First-principles data

[r2SCAN+U+rVV10] NiCo2O6 [C2/m, no. 12]: layer height h from lowest to highest nucleus = 1.88 Å, layer strain upon isolation from the bulk = -0.2 %, d_interlayer (bulk) = 4.37 Å, shortest interlayer contact = 2.97 Å
[r²SCAN] CaSc2O4(130) [Cmcm, no. 63]: E_surf = 1.08 J/m^2
[rVV10] MgGeZn2O4 [Pmm2], on the lattice of MgSnZn2O4: frequency of the lowest Γ-point optical mode (negative values denote imaginary frequencies) = 82.49 cm-1
[r2SCAN+U] SrFe(PO4)F2 [P21/c, no. 14], at 300 kelvin: frequency at 50% cumulative lattice thermal conductivity = 87 cm-1, frequency at 90% cumulative lattice thermal conductivity = 383 cm-1